First-principles data

At the DFT (r2SCAN) level, manganese carbodiimide [R-3m, rhombohedral] (at 300 kelvin) shows a κph of 9.4 W/m·K, a κL (isotopically pure) of 9.4 W/m·K, a lattice thermal conductivity κL for 100 nm grains of 7.0 W/m·K, a lattice contribution to the thermal diffusivity of 3.8 mm²/s, a CV of 2.50 MJ/(m³ K) and a heat-capacity-weighted anharmonic phonon linewidth as a percentage of frequency of 2.5. According to DFT (r2SCAN), CsCu3O2 [P-3m1] (at 300 K) has an a-axis phonon thermal conductivity κph of 1.6 W/m·K, a b-direction phonon thermal conductivity kph of 1.6 W/m·K and a κ_lat (c axis) of 0.51 W/m·K. At the DFT (r2SCAN) level, aluminum oxide [Pbcn, orthorhombic] (at 300 kelvin) shows a κph of 21 W/m·K, a κL (isotopically pure) of 21 W/m·K, a lattice thermal conductivity κL for 100 nm grains of 14 W/m·K, a lattice contribution to the thermal diffusivity of 6.5 mm²/s, a CV of 3.19 MJ/(m³ K) and a heat-capacity-weighted anharmonic phonon linewidth as a percentage of frequency of 0.87. Experimentally, Al2O3 (phase not stated) has a thermal conductivity of 40 W/(m K) (273.2 K, typical value). According to DFT (r2SCAN), zinc pyroarsenate [C2/c, monoclinic] (at 300 kelvin) has a κph of 2.5 W/m·K, a κL (isotopically pure) of 2.5 W/m·K, a lattice thermal conductivity κL for 100 nm grains of 2.0 W/m·K, a lattice contribution to the thermal diffusivity of 0.99 mm²/s, a CV of 2.48 MJ/(m³ K) and a heat-capacity-weighted anharmonic phonon linewidth as a percentage of frequency of 4.3. At the DFT (r2SCAN) level, wurtzite-derived Mg2PN3 (at 300 kelvin) shows an a-axis phonon thermal conductivity κph of 23 W/m·K, a b-direction phonon thermal conductivity kph of 29 W/m·K and a κ_lat (c axis) of 32 W/m·K. According to DFT (r2SCAN), dissakisite-(La) (CaLaMgAl2Si3O12(OH)) (at 300 kelvin) has a κph of 3.3 W/m·K, a κL (isotopically pure) of 3.3 W/m·K, a lattice thermal conductivity κL for 100 nm grains of 2.6 W/m·K, a lattice contribution to the thermal diffusivity of 1.3 mm²/s, a CV of 2.53 MJ/(m³ K) and a heat-capacity-weighted anharmonic phonon linewidth as a percentage of frequency of 1.8. At the r2SCAN+U level, Ag2NiMnO4 [P2/m] (at 300 K) shows a κph of 23 W/m·K, a κL (isotopically pure) of 23 W/m·K, a lattice thermal conductivity κL for 100 nm grains of 14 W/m·K, a lattice contribution to the thermal diffusivity of 8.2 mm²/s, a CV of 2.76 MJ/(m³ K) and a heat-capacity-weighted anharmonic phonon linewidth as a percentage of frequency of 0.85. At the r2SCAN+rVV10 level, ZnInAlTeSe3 [P1] (at 300 K) shows an a-axis phonon thermal conductivity κph of 5.7 W/m·K, a b-direction phonon thermal conductivity kph of 5.6 W/m·K and a κ_lat (c axis) of 6.0 W/m·K. At the r2SCAN+rVV10 level, BaInAlTe4 [P4/nbm, tetragonal] (at 600 kelvin) shows an a-axis phonon thermal conductivity κph of 0.77 W/m·K, a b-direction phonon thermal conductivity kph of 0.77 W/m·K and a κ_lat (c axis) of 1.1 W/m·K. At the DFT (r2SCAN) level, ytterbium oxysulfide [P-3m1, trigonal] (at 600 kelvin) shows an a-axis phonon thermal conductivity κph of 7.9 W/m·K, a b-direction phonon thermal conductivity kph of 7.9 W/m·K and a κ_lat (c axis) of 4.4 W/m·K. According to r2SCAN+U, BaFeF5 [P21/c] (at 300 K) has a κph of 1.1 W/m·K, a κL (isotopically pure) of 1.1 W/m·K, a lattice thermal conductivity κL for 100 nm grains of 1.0 W/m·K, a lattice contribution to the thermal diffusivity of 0.48 mm²/s, a CV of 2.34 MJ/(m³ K) and a heat-capacity-weighted anharmonic phonon linewidth as a percentage of frequency of 4.8. According to r2SCAN+rVV10, anorpiment (arsenic(III) sulfide) (at 300 kelvin) has an a-axis phonon thermal conductivity κph of 2.0 W/m·K, a b-direction phonon thermal conductivity kph of 1.6 W/m·K and a κ_lat (c axis) of 0.79 W/m·K. In experiments on As2S3 (amorphous), the thermal conductivity is 0.167 W/(m K) (313 K). In experiments on As2S3 (amorphous, glass), the thermal conductivity is 0.17 W/(m K). At the r2SCAN+U level, brownmillerite Ca2FeGaO5 (at 300 kelvin) shows an a-axis phonon thermal conductivity κph of 3.2 W/m·K, a b-direction phonon thermal conductivity kph of 3.6 W/m·K and a κ_lat (c axis) of 3.5 W/m·K. At the DFT (r2SCAN) level, zircon thorium germanate (at 300 kelvin) shows a κph of 11 W/m·K, a κL (isotopically pure) of 11 W/m·K, a lattice thermal conductivity κL for 100 nm grains of 6.6 W/m·K, a lattice contribution to the thermal diffusivity of 5.1 mm²/s, a CV of 2.21 MJ/(m³ K) and a heat-capacity-weighted anharmonic phonon linewidth as a percentage of frequency of 1.3. According to DFT (r2SCAN), lithium erbium tetraphosphate [C2/c, monoclinic] (at 600 kelvin) has an a-axis phonon thermal conductivity κph of 1.8 W/m·K, a b-direction phonon thermal conductivity kph of 1.6 W/m·K and a κ_lat (c axis) of 1.4 W/m·K. At the r2SCAN+rVV10 level, KLiTe [P4/nmm, tetragonal] (at 300 kelvin) shows a κph of 2.8 W/m·K, a κL (isotopically pure) of 2.9 W/m·K, a lattice thermal conductivity κL for 100 nm grains of 2.1 W/m·K, a lattice contribution to the thermal diffusivity of 2.1 mm²/s, a CV of 1.32 MJ/(m³ K) and a heat-capacity-weighted anharmonic phonon linewidth as a percentage of frequency of 1.9.